First-principles data

| Crystal | Symmetry | Method | Result |
|---|---|---|---|
| Ba$_{3}$Se$_{2}$S | Immm, No. 71 | r²SCAN with spin–orbit coupling | energy separation between the VBM and the split-off band 0.34 eV; spin-splitting energy ΔE (VB) 0.00 meV; linear-in-k valence-band spin-splitting parameter 0.00 eV Å; conduction-electron spin splitting 0.00 meV; SOC-induced spin-splitting parameter α (conduction band) 0.00 eV Å |
| InCdSbTe | R3m, No. 160 | r²SCAN with spin–orbit coupling | energy separation between the VBM and the split-off band 0.70 eV; spin-splitting energy ΔE (VB) 0.00 meV; conduction-electron spin splitting 7 meV; SOC-induced spin-splitting parameter α (conduction band) 0.92 eV Å |
| AlInZnSe$_{4}$ | I$\bar{4}$, No. 82 | r²SCAN with spin–orbit coupling | energy separation between the VBM and the split-off band 0.37 eV; spin-splitting energy ΔE (VB) 0.00 meV; conduction-electron spin splitting 0.00 meV; SOC-induced spin-splitting parameter α (conduction band) 0.07 eV Å |
| LaCaSbTe | R3m, No. 160 | r²SCAN with spin–orbit coupling | energy separation between the VBM and the split-off band 0.62 eV; spin-splitting energy ΔE (VB) 0.00 meV; conduction-electron spin splitting 0.00 meV; SOC-induced spin-splitting parameter α (conduction band) 0.22 eV Å |
| Cs4PbU3S12 | Im-3m | r²SCAN with spin–orbit coupling | energy separation between the VBM and the split-off band 0.045 eV; spin-splitting energy ΔE (VB) 0.00 meV; linear-in-k valence-band spin-splitting parameter 0.00 eV Å; conduction-electron spin splitting 0.00 meV; SOC-induced spin-splitting parameter α (conduction band) 0.00 eV Å |
| Ni$_{4}$Ti$_{3}$As$_{4}$ | I$\bar{4}$2m, No. 121 | r²SCAN with spin–orbit coupling | energy separation between the VBM and the split-off band 0.067 eV; spin-splitting energy ΔE (VB) 0.00 meV; conduction-electron spin splitting 11 meV |